Computed values

Calculations on monoclinic Cu4PtO5 (space group #10) with r2SCAN and HSE06 yield a strongest infrared line of 562 cm-1, a strongest infrared line's intensity of 1083 km/mol, a total infrared intensity of 3585 km/mol and a highest polar longitudinal frequency of 654 cm-1.

With r2SCAN+rVV10, we obtain for TlAuPaTe4 (space group P21/m) a plasma frequency of 1.89 eV, a rms Fermi velocity of 4.36 ×10⁵ m/s, a resistivity times mean free path of 65.8 ×10⁻¹⁶ Ω m², a lowest plasma frequency of 0.18 eV, a highest plasma frequency of 3.25 eV and a resistivity times mean free path along best axis of 22.5 ×10⁻¹⁶ Ω m².

With r2SCAN meta-GGA, we obtain for tetragonal Hf2CoB2 (space group #127) a reflectance (450 nm) of 47 %, a reflectance (550 nm) of 44 %, a reflectance (633 nm) of 44 % and a reflectance (650 nm) of 44 %.

With r2SCAN meta-GGA, we obtain for orthorhombic Ca2HfO4 (space group #55) (at 600 K) a lattice thermal conductivity of 4.5 W/(m K), an isotopically pure lattice thermal conductivity of 4.5 W/(m K), a lattice thermal conductivity in 100 nm grains of 3.6 W/(m K), a lattice thermal diffusivity of 1.5 mm²/s, an isochoric heat capacity of 2.98 MJ/(m³ K) and a heat capacity weighted anharmonic linewidth percent of frequency of 4.3.

With r2SCAN+U, scaled to measurement, we obtain for MgHfF6 (space group Fm-3m) an energy of Mn²⁺'s emission from r2SCAN+U of 2.12 eV.

Calculations on cubic HfRu(100)/cubic SrO(100) with r2SCAN+rVV10 yield a shortest distance across of 2.35 Å and an interface dipole of 2.38 eV.

Calculations on YVSi (space group P4/nmm) with r2SCAN meta-GGA yield a shear modulus of 59.4 GPa, a Young's modulus of 149 GPa, a Poisson ratio of 0.26, a density of 4.89 g/cm³, a hydrostatic bulk modulus of 101 GPa and a universal anisotropy index of 1.6.

With HSE06 hybrid DFT, we obtain for the point defect Br_N in amorphous SiN1.333 (remark: this method failed its lab check in oxides; a learned potential made the glass; the carrier often lies away from the defect) a standard deviation over sites of the transition level above valence band (+2/+1) of 0.54 eV.

Calculations on Sb vacancy in Ba3Sr3Sb2N2 (space group P63/mmc) (site 2a at 0 0 0) with r2SCAN+rVV10 with HSE06 band edges (remark: further charges may be stable) yield an emission width at 300 K (electron capture at charge +2) of 0.27 eV.

With r2SCAN meta-GGA, we obtain for Zr2TaFe5B2 (space group P4/mbm) a formation energy of -0.24 eV per atom.

With r2SCAN meta-GGA, we obtain for GdPd (space group Cmcm) a density of 9.58 g/cm³.

With r2SCAN meta-GGA, we obtain for tetragonal MoTc2Si (211) (space group #131) a surface energy of 2.29 J/m².